DFT results

Sc3OsC4 in C2/m
functional: HSE06 with spin–orbit coupling
undoped carriers of each sign (300 K): 1e+21 per cm³
undoped carriers of each sign (600 K): 1.1e+21 per cm³
undoped carriers of each sign (900 K): 1.1e+21 per cm³

Ge2S3 in Pnma
functional: HSE06 with spin–orbit coupling
undoped carriers of each sign (600 K): 1.2e+16 per cm³
undoped carriers of each sign (900 K): 5.2e+17 per cm³

YbHgSn in P6_3mc
functional: r2SCAN with spin–orbit coupling
remark: The undoped crystal's own electrons and holes change the coefficient by 10 μV/K or more up to 10²¹ per cm³ at 300 K, up to 10²¹ at 600 K and up to 10²¹ at 900 K, and the second set's often at heavier doping and lower temperature too. Those values, of which some even have their sign reversed, hang on the overlap, and on giving electrons and holes the same relaxation time. r2SCAN can close a real gap
undoped carriers of each sign (300 K): 8.7e+20 per cm³
undoped carriers of each sign (600 K): 1.4e+21 per cm³
undoped carriers of each sign (900 K): 2.1e+21 per cm³

Ag2CuSbS4 in I-42m
functional: HSE06 with spin–orbit coupling
undoped carriers of each sign (600 K): 3.3e+16 per cm³
undoped carriers of each sign (900 K): 7.6e+17 per cm³

Nb3Sb2Te5 in I-43m
functional: HSE06 with spin–orbit coupling
undoped carriers of each sign (600 K): 2.6e+15 per cm³
undoped carriers of each sign (900 K): 2.5e+17 per cm³

Ba2ZnBiP in P2_1/m
functional: HSE06 with spin–orbit coupling
undoped carriers of each sign (600 K): 9.8e+16 per cm³
undoped carriers of each sign (900 K): 1.6e+18 per cm³

Hg4Te2SeS in I-42m
functional: r2SCAN with spin–orbit coupling
remark: The undoped crystal's own electrons and holes change the coefficient by 10 μV/K or more up to 10¹⁹ per cm³ at 300 K, up to 10²⁰ at 600 K and up to 10²⁰ at 900 K, and the second set's often at heavier doping and lower temperature too. Those values, of which some even have their sign reversed, hang on the gap, and on giving electrons and holes the same relaxation time. r2SCAN usually makes a gap too narrow. HSE06 gives these bands no gap
undoped carriers of each sign (300 K): 2.9e+18 per cm³
undoped carriers of each sign (600 K): 1e+19 per cm³
undoped carriers of each sign (900 K): 2.1e+19 per cm³

BaCaMgAsP in Cmc21
functional: HSE06 with spin–orbit coupling
undoped carriers of each sign (600 K): 1.2e+14 per cm³
undoped carriers of each sign (900 K): 1.6e+16 per cm³

Ta2PdSe6 in C2/m
functional: r2SCAN with spin–orbit coupling
remark: The undoped crystal's own electrons and holes change the coefficient by 10 μV/K or more up to 10²⁰ per cm³ at 300 K, up to 10²⁰ at 600 K and up to 10²¹ at 900 K, and the second set's often at heavier doping and lower temperature too. Those values, of which some even have their sign reversed, hang on the overlap, and on giving electrons and holes the same relaxation time. r2SCAN can close a real gap
undoped carriers of each sign (300 K): 3.3e+20 per cm³
undoped carriers of each sign (600 K): 3.7e+20 per cm³
undoped carriers of each sign (900 K): 4.3e+20 per cm³

AgIn5Se8 in P-42m
functional: r2SCAN with spin–orbit coupling
remark: The undoped crystal's own electrons and holes change the coefficient by 10 μV/K or more up to 10¹⁸ per cm³ at 600 K and up to 10¹⁹ at 900 K, and the second set's often at heavier doping and lower temperature too. Those values, of which some even have their sign reversed, hang on the gap, and on giving electrons and holes the same relaxation time. r2SCAN usually makes a gap too narrow. HSE06 gives these bands a gap of 1.18 eV
undoped carriers of each sign (600 K): 7.6e+16 per cm³
undoped carriers of each sign (900 K): 1.2e+18 per cm³

BiMgTeO6 in P-31c
functional: HSE06 with spin–orbit coupling
undoped carriers of each sign (300 K): 4.6e+20 per cm³
undoped carriers of each sign (600 K): 7e+20 per cm³
undoped carriers of each sign (900 K): 9.6e+20 per cm³

Cu2InGaTe4 in I-42m
functional: r2SCAN with spin–orbit coupling
remark: The undoped crystal's own electrons and holes change the coefficient by 10 μV/K or more up to 10¹⁸ per cm³ at 300 K, up to 10¹⁹ at 600 K and up to 10²⁰ at 900 K, and the second set's often at heavier doping and lower temperature too. Those values, of which some even have their sign reversed, hang on the gap, and on giving electrons and holes the same relaxation time. r2SCAN usually makes a gap too narrow. HSE06 gives these bands a gap of 0.62 eV
undoped carriers of each sign (300 K): 4.4e+17 per cm³
undoped carriers of each sign (600 K): 5e+18 per cm³
undoped carriers of each sign (900 K): 1.6e+19 per cm³

cubic antiperovskite Rb3OBr
functional: r2SCAN with spin–orbit coupling
remark: The undoped crystal's own electrons and holes change the coefficient by 10 μV/K or more up to 10¹⁸ per cm³ at 600 K and up to 10¹⁹ at 900 K, and the second set's often at heavier doping and lower temperature too. Those values, of which some even have their sign reversed, hang on the gap, and on giving electrons and holes the same relaxation time. r2SCAN usually makes a gap too narrow. HSE06 gives these bands a gap of 1.61 eV
undoped carriers of each sign (600 K): 3.9e+16 per cm³
undoped carriers of each sign (900 K): 1.1e+18 per cm³

MgPtAu2O4 in P2/m
functional: HSE06 with spin–orbit coupling
undoped carriers of each sign (600 K): 4e+16 per cm³
undoped carriers of each sign (900 K): 9.5e+17 per cm³

1T-PtSe2
functional: HSE06 with spin–orbit coupling
undoped carriers of each sign (300 K): 9.3e+18 per cm³
undoped carriers of each sign (600 K): 3.2e+19 per cm³
undoped carriers of each sign (900 K): 7.4e+19 per cm³

Sb8Se3S9 in P-1
functional: HSE06
undoped carriers of each sign (900 K): 5.9e+15 per cm³